DFT results

orthorhombic Bi2SnBa in No. 63 / v2-sregTM (remark: doubtful) / average DOS within approximately ±0.2 eV of the Fermi level 0.426 states/eV per atom
Pt3Al in Pm-3m, -1.6% biaxial strain in the (110) plane / WC / average DOS within approximately ±0.2 eV of the Fermi level 0.647 states/eV per atom / Fermi-surface average of vF 3.884 10⁵ m/s
rhombohedral VSr3PO8 in No. 160, at p = 2.5 GPa / hybrid DFT (HSE06) / wavenumber of the lowest-lying optical phonon at the Brillouin zone centre (negative if imaginary) -65.02 cm⁻¹
TiAl (101)/rock salt-type KCl (001) interface / r2SCAN+rVV10 with HSE06 band edges / n-type Schottky barrier 1.78 eV
rhombohedral ordered Hf0.5Zr0.5Ge in No. 166 / PET-MAD-S 1.6 (machine-learned potential) / bulk elastic modulus 116 GPa
Hf2ZnAl in Pmmm / DFT (PBEsol) (remark: without LO-TO splitting) / highest Γ-point phonon frequency 294 cm⁻¹
monoclinic ordered AlP0.5Sb0.5 in No. 12, constrained to the Ga2PSb lattice / DFT (PBEsol) / wavenumber of the lowest-lying optical phonon at the Brillouin zone centre (negative if imaginary) 98.63 cm⁻¹
F-43m ZnS(100) on Amm2 BaTiO3(010) / r2SCAN+rVV10 / ideal work of separation (W_sep) 1.42 J/m2 / shortest nearest-neighbor distance across the interface 1.96 Å / interface dipole 2.69 eV